Simulation summary

| formula | space group | case | theory | remark | result |
|---|---|---|---|---|---|
| (100)-oriented B20 AuBe surface | - | AuBe termination above AuBe | r2SCAN meta-GGA | - | direction-averaged surface stress (tensile positive) 1.2 N/m |
| Cd₂Zn₂SSe₃ | Amm2 | Ga_Cd, 1 in 8 | DFT-LDA | doubtful: it includes the strain energy of another functional's geometry | substitution energy E_sub 0.74 eV |
| Be₂GeSiAs₄ | I-4 | mobile electrons | r²SCAN with spin–orbit coupling | The undoped crystal's own electrons and holes change the coefficient by 10 μV/K or more up to 10¹⁸ per cm³ at 900 K, and the second set's often at heavier doping and lower temperature too. Those values hang on the gap, and on giving electrons and holes the same relaxation time. r2SCAN usually makes a gap too narrow. HSE06 gives these bands a gap of 1.15 eV | maximum S²σ/τ at 300 K 4.2 ×10¹⁰ W/(m K² s); maximum S²σ/τ at 600 K 20 ×10¹⁰ W/(m K² s); maximum S²σ/τ at 900 K 45 ×10¹⁰ W/(m K² s) |
| Ba₃SrRhO₆ | R-3c | at 600 K | r2SCAN meta-GGA | - | cutoff frequency for 50% of the phonon heat transport 55 cm^-1; cutoff frequency for 90% of the phonon heat transport 164 cm^-1 |